First-principles data

Task: estimate the PBEsol+DMFT result for a neutral Sn monovacancy in TaFe2Sn [Fm-3m] (calculated in a cell of 32 atoms) (remark: not the ground state).
Answer: largest screened d-shell local moment in the paramagnetic phase 1.308 μB and highest instantaneous on-site magnetic moment of the d electrons 2.146 μB

Q: What does r2SCAN + spin-orbit coupling give for CaCd2P2 [P-3m1]?
A: The a-axis electrical conductivity per relaxation time σ/τ of the undoped material at 900 K is 0.0024 ×10¹⁸ per Ω m s and the undoped electrical conductivity over relaxation time along the c axis at 900 K is 0.0011 ×10¹⁸ per Ω m s.

Task: estimate the DD-r2SCANH with spin-orbit coupling result for BaV2O6 [C222].
Answer: calculated band gap 5.62 eV

Q: What does r2SCAN meta-GGA give for MgZr9In2 [P4/mmm]?
A: The ⟨V_Bader⟩(Mg) is 6.7 Å3, the ⟨V_Bader⟩(Zr) is 22.7 Å3 and the ⟨V_Bader⟩(In) is 28.6 Å3.

Q: What does MACE-MPA-0 (machine-learned potential) give for AgAl6 [C2/m]?
A: The lowest zone-centre optic mode frequency (negative when imaginary) is 66.57 cm^-1.

Q: What does HSE06 hybrid DFT give for the (1 0 0) surface plane of orthorhombic SrCuO2 (5.4 Å thick) (remark: doubtful)?
A: The work function Φ is 2.87 eV.

Q: What does r2SCAN+U give for Rb2InNpCl6 [P2_1/c]?
A: The net spin moment is 0.40 μ_B/atom.

Q: What does r2SCAN+rVV10 with HSE06 band edges give for the Li interstitial in Bi2S6O21 [P-1]?
A: The zero-phonon line energy E_ZPL for capture of a hole by the defect with charge 0 is 4.80 eV, the Franck–Condon shift for hole capture at charge 0 is 3.43 eV, the PL peak position for radiative hole capture by the 0 charge state is 1.38 eV and the PL band width W(300 K) for hole capture by the 0 state is 1.09 eV.

Q: What does DFT (PBEsol) give for SrCaIn2Al2Se8 [P422]?
A: The hole effective mass m_h* harmonically averaged over directions is 0.712 mₑ.

Task: estimate the PBE0-1/3 result for Ga4P3Sb [P3m1].
Answer: volume 22.1 Å^3/atom

Task: estimate the r2SCAN meta-GGA result for MgRhPtGa [F-43m].
Answer: volume 14.3 Å^3/atom

Task: estimate the r2SCAN meta-GGA result for amorphous Zr78Si22 (remark: a learned potential made the glass).
Answer: harmonic lattice specific heat C_V at 500 K 0.315 J g⁻¹ K⁻¹ and harmonic lattice specific heat C_V at 600 K 0.317 J g⁻¹ K⁻¹

Q: What does SevenNet-0 (machine-learned potential) give for Sr2CaTaO6 [C2/m]?
A: The VRH shear modulus G is 39.46 GPa, the Hill Young's modulus E_H is 104.8 GPa, the Γ-point frequency of the computational cell's topmost phonon branch is 713.8 cm^-1, the ν_H is 0.328, the polycrystalline longitudinal sound velocity is 5.284 km/s and the isotropic aggregate V_S is 2.674 km/s.

Q: What does r2SCAN meta-GGA give for YHfCu6 [Pmm2]?
A: The ε_2^inter(3 eV) is 11 and the ε_2^inter(5 eV) is 8.6.

Task: estimate the r2SCAN meta-GGA result for Fr2MgH4 [I4/mmm].
Answer: electron effective mass m_n* (density of states) 1.0 mₑ, conduction band effective density of states N_c at 300 K 2.7e+19 per cm³, energy offset of the second conduction band from the first 1.41 eV, hole effective mass 1.1 mₑ, effective hole mass for density of states calculations 3.4 mₑ and hole effective density of states (Nv) at 300 K 1.6e+20 per cm³

Task: estimate the r2SCAN with HSE06 band edges result for Al substituting for Si in Ba2Si3O8 [P2_1] (site 2a: 0.47 0.53 0.81).
Answer: (0/−) thermodynamic transition level above the valence band edge 1.23 eV and (0/−) thermodynamic transition level below the conduction band edge 5.06 eV

Q: What does r2SCAN meta-GGA give for Mg2RhGe2 [P4/mbm]?
A: The ratio of absorption cross-section to particle volume for a small sphere suspended in water at wavelengths of 400 to 700 nm is 11 μm²/μm³ and the ratio of absorption cross-section to particle volume for a small sphere suspended in water at wavelengths of 700 to 1350 nm is 4.8 μm²/μm³.

Q: What does r2SCAN+rVV10 give for K2AgTaTe4 [Fddd]?
A: The distance to the convex hull is 0.0 meV per atom, the cohesive energy is 3.63 eV/atom, the volumetric mass density is 5.09 g/cm3 and the formation energy with SOC is -0.710 eV/atom.

Task: estimate the r2SCAN with HSE06 band edges result for an O monovacancy in TbBi2O4Br [P4/mmm] (under the most favorable growth conditions for the defect) (remark: further charges may be stable).
Answer: formation energy with the Fermi level at midgap -0.57 eV

Task: estimate the PET-OMat-S (machine-learned potential) result for Pb4SnS3TeSe [Imm2] (remark: doubtful: the cell and its end members may not have kept one structure).
Answer: enthalpy of mixing ΔH_mix from the Imm2 end members Pb4SnS3Se2 and Pb4SnS3Te2 1.407 meV per atom

Q: What does DFT (PBEsol) give for TaMoSi [Pnma]?
A: The formation energy is -0.50 eV/atom.

Task: estimate the r2SCAN meta-GGA result for LaMgPd [P-62m].
Answer: shear modulus G 21 GPa and Young's modulus E 56 GPa

Q: What does r2SCAN+rVV10 give for KSn(C2O4)F [P2_1/c]?
A: The distance to the convex hull is 126 meV per atom, the cohesive energy is 5.24 eV/atom, the volumetric mass density is 3.41 g/cm3 and the formation energy with SOC is -1.675 eV/atom.

Task: estimate the r2SCAN meta-GGA result for a random alloy of La2Sn0.5Zr1.5O7 [Fd-3m].
Answer: ΔE_mix 1.1 meV per atom, alloy interaction parameter 0.031 eV per shared site, volumetric mass density 6.19 g/cm3 and (V − V_Vegard)/V_Vegard 0.0 %